Calculated properties

compound & symmetry & case & method & remark & result \\
\hline
Al3CuRu2 & P4/mmm & - & HSE06 hybrid DFT & - & volume 13.2 Å³ per atom \\
TiHf3CsN5 & P21/m & - & r2SCAN meta-GGA & - & volume 13.3 Å³ per atom \\
Mo3WTe2Se2S4 & P3m1 & - & r2SCAN+rVV10 & metallic, and in good metals electrons carry most of the heat & bulk over shear modulus 1.50; longitudinal sound speed 3.82 km/s; transverse sound speed 2.27 km/s; mean sound speed 2.51 km/s; Debye temperature 274 K; minimum lattice thermal conductivity 0.62 W/(m K) \\
ZnCoZrSc & F-43m & - & r2SCAN meta-GGA & - & volume 17.3 Å³ per atom \\
LiSrC3O3N3 & C2/c & at 300 K & r2SCAN meta-GGA & - & frequency below which heat is carried in 100 nm grains (50%) 67 cm-1; frequency below which heat is carried in 100 nm grains (90%) 171 cm-1 \\
Tl2VBr4 & Pbam & - & r2SCAN+U+rVV10 & - & field gradient Vzz (Tl) -6.87 ×10²¹ V/m²; field gradient's asymmetry (Tl) 0.04; field gradient Vzz (V) -1.45 ×10²¹ V/m²; field gradient's asymmetry (V) 0.53; quadrupole coupling size (V) 1.83 MHz; highest NQR line (V) 0.380 MHz \\
NiPt2Ge & Fmmm & - & HSE06+SOC & - & undoped Seebeck coefficient (300 K) 20 μV/K; undoped Seebeck coefficient (600 K) 29 μV/K; undoped Seebeck coefficient (900 K) 22 μV/K \\
AuFe2RbI8 & C2/m & - & r2SCAN+U+rVV10 & - & energy above hull 122 meV/atom; density 4.81 g/cm³; formation energy with spin-orbit coupling -0.395 eV/atom \\